Simulation summary

amorphous Ta52Al48 oxide; r2SCAN+rVV10 (remark: a learned potential made the glass; this method failed its lab check; its conductivities tend to be low); Allen-Feldman thermal conductivity at 300 K 0.763 W/(m K); thermal diffusivity at 300 K 0.332 mm²/s
amorphous Se; r2SCAN+rVV10 (remark: a learned potential made the glass; this method failed its lab check; its conductivities tend to be low); Allen-Feldman thermal conductivity at 300 K 0.132 W/(m K); thermal diffusivity at 300 K 0.105 mm²/s
amorphous Si72La28 oxynitride with 69% N; r2SCAN+rVV10 (remark: a learned potential made the glass; this method failed its lab check; its conductivities tend to be low); Allen-Feldman thermal conductivity at 300 K 0.805 W/(m K); thermal diffusivity at 300 K 0.407 mm²/s
glassy Hf18.1Al12.8Zr4.6O64.5; r2SCAN+rVV10 (remark: a learned potential made the glass; this method failed its lab check; its conductivities tend to be low); Allen-Feldman thermal conductivity at 300 K 0.867 W/(m K); thermal diffusivity at 300 K 0.343 mm²/s